First-principles data

formula	space group	method	result
CrZr2S4	C2/m	r²SCAN	E_form -1.58 eV/atom
ThNiSi3	Cmmm	r²SCAN	mean atomic volume 17.4 A^3/atom
Ti2NiRuSb2	I-42d	r²SCAN	square of the largest thickness-shear coupling factor k 6.3 %; maximum e_31,f of a clamped film 1.32 C m⁻²; energy harvesting figure of merit in the optimum orientation 6.4 GPa
LaScGeO5	C2/c	r²SCAN	hull distance 9 meV/atom; E_coh 6.38 eV/atom; density 5.17 g cm⁻³